First-principles data

Br₉CaCs₃Hg₂ (P-3m1, no. 164); r²SCAN+rVV10; nearest neighbours (Hg–Br) 2.77 Å; nearest neighbours (Ca–Br) 2.83 Å; nearest neighbours (Cs–Br) 3.93 Å
nitrosyl fluoride (P2₁2₁2₁, no. 19); r²SCAN+rVV10; nearest neighbours (N–O) 1.11 Å; nearest neighbours (N–F) 1.69 Å
AsGaSiTe (P3m1, no. 156); r²SCAN+rVV10; nearest neighbours (Ga–Si) 2.37 Å; nearest neighbours (Si–As) 2.45 Å; nearest neighbours (Ga–Te) 2.60 Å
SrAg2SnSe4 (I222); r²SCAN+rVV10; nearest neighbours (Sn–Se) 2.53 Å; nearest neighbours (Ag–Se) 2.58 Å; nearest neighbours (Sr–Se) 3.30 Å
Ag3InCl7 (Cm); r²SCAN+rVV10; nearest neighbours (In–Cl) 2.43 Å; nearest neighbours (Ag–Cl) 2.51 Å
O₁₂Pu₃Rb₂Zr (Cm, no. 8); r²SCAN; nearest neighbours (Pu–O) 1.95 Å; nearest neighbours (Zr–O) 2.04 Å; nearest neighbours (Rb–O) 3.09 Å
CaInY (P3m1, no. 156); r²SCAN; nearest neighbours (Y–In) 3.10 Å; nearest neighbours (Ca–In) 3.11 Å; nearest neighbours (Ca–Y) 3.52 Å
AgNpH2Cl8 (P-1); r²SCAN+rVV10; nearest neighbours (H–Cl) 1.30 Å; nearest neighbours (Np–Cl) 2.51 Å; nearest neighbours (Ag–Cl) 2.66 Å